formula; method; remark; Γ-point LO phonon wavenumber [cm-1]
rhombohedral Cs₄PbBr₆; revPBE+D3; the highest of several in any direction; 124